According to r²SCAN+U+rVV10, K3PbMn2Cl9 [P-3m1] has an energy above the ground-state hull of 69 meV/atom, a mass per unit volume of 2.95 g/cc and an E$_{form}$ (SOC) of -1.771 eV/atom.
At the r2SCAN level, AuC$_3$Sc$_4$ [P6$_3$/mmc] shows a reflectance (λ = 450 nm) of 51 %, a reflectance (λ = 550 nm) of 63 %, a reflectance (λ = 633 nm) of 61 % and a reflectance (λ = 650 nm) of 60 %.
At the PBEsol+DMFT at 600 K with a fixed double counting, paramagnetic level, AlGa$_6$Mn$_6$Si$_5$ [P4mm] (double counting: fixed, bands: pbesol, kelvin: 600) shows an energy gap from paramagnetic DMFT of 0.0 eV, a correlation-induced mass enhancement calculated with DMFT of 2.58, a DMFT Sommerfeld coefficient C$_{el}$/T per formula unit of 28.7 mJ/(mol K²), a largest long-lived local moment along one axis in paramagnetic DMFT of 1.41 μB and a largest equal-time local moment ⟨m_z²⟩^(1/2) from dynamical mean-field theory (DMFT) of 2.35 μB.
According to r²SCAN+rVV10 shifted to the HSE06 gap, BiNa$_3$Se$_6$Tm$_2$ [C2/m] has a RI (long-wavelength limit) of 2.58, an ε$_∞$ of 6.66, a real refractive index (589 nm) of 2.79, a long-wavelength Δn of 0.166, a double refraction for 589 nm light of 0.222 and an Abbe no. of 9.5.